| Formula | Symmetry | Functional | Result |
|---|---|---|---|
| MnNi6Zn2 | Fmmm | r²SCAN | Mn 3d orbital occupancy per atom 5.7; band center ε_3d − E_F of occupied Mn states -2.79 eV; Ni 3d orbital occupancy per atom 8.9; band center ε_3d − E_F of occupied Ni states -1.97 eV; Zn 3d orbital occupancy per atom 10; band center ε_3d − E_F of occupied Zn states -7.52 eV |
| La₃Zn₃Al | C2/m, monoclinic | r²SCAN | Al 3p orbital occupancy per atom 2.6; band center ε_3p − E_F of occupied Al states -1.94 eV |